First-principles data

DFT (r2SCAN) predicts that YPd₄Sn₆ (space group I4̄2m) has a plasma frequency of 3.97 eV, a root-mean-square Fermi velocity of 5.34 ×10⁵ m/s, a figure of merit ρ_0λ of 17.6 ×10⁻¹⁶ Ω m², a lowest Drude plasma frequency of 2.94 eV, a ħω_p (max) of 4.40 eV and a figure of merit ρλ along the optimal transport axis of 14.4 ×10⁻¹⁶ Ω m².

DFT (r2SCAN) gives Ba₂Ag₂ZnO₂Se₂ (space group Cmce) (remark: has imaginary modes) an electronic dielectric constant of 6.14, an optical index n of 2.48, a refractive index anisotropy (Δn) of 0.019, a reflectance in the transparent region below the gap of 0.181, an α_e of 27.9 Å³ per formula unit and a frequency of the highest polar LO mode of 609 cm^-1.

r2SCAN+U predicts that AgMnP₂O₇ (space group P2₁/c) has a magnetic moment at the Mn site of 3.39 Bohr magnetons.

DFT (r2SCAN) predicts that the cubic silicon diarsenide (110) surface (As termination above Si₂As₂) has an outward relaxation of surface As atoms relative to the slab center of 0.08 Å.

AM05+SOC gives ordered NaIn₀.₅Ga₀.₅Te₂ (space group I4̄) a calculated minimum direct band gap of 1.236 eV.

r2SCAN+rVV10 gives NiSnSe₄ (space group C2/m) a σ_abs/V for a small spherical nanoparticle in water at λ = 400–700 nm of 19 μm²/μm³ and a σ_abs/V for a small spherical nanoparticle in water at λ = 700–1350 nm of 4.0 μm²/μm³.

r2SCAN + SOC predicts that Co₂FeGe (space group P4/mmm) has a Co orbital moment for magnetization along the c axis of 0.047 Bohr magnetons and an orbital magnetic moment of cobalt with spins along the a axis of 0.044 Bohr magnetons.

hybrid DFT (HSE06) predicts that a substitutional Hg impurity at the Cd site (site 2 of 3) in Cd₃PI₃ (space group Pm) (sublattice concentration 1/12) has an a of 7.440 Å, a b of 4.485 Å, a length of lattice vector c of 7.838 Å and a relative variation of the volume per atom of 0.126 %.